MoCo2Pt (space group I-4m2)
functional: GGA-PBEsol
volume of the conventional unit cell: 100.6 Å³
number of atoms in the cell: 8

CsPdO6Cl (space group P312)
functional: GGA-PBEsol
unit-cell volume (Z = 1): 136.9 Å³

Y2NiCu (space group Pm-3m)
functional: r2SCAN meta-GGA
unit cell volume: 318.7 Å³
number of atoms in the cell: 16

MgCd2Zn2O5 (space group C2221)
functional: r2SCAN meta-GGA
cell volume: 540.5 Å³
number of atoms in the cell: 40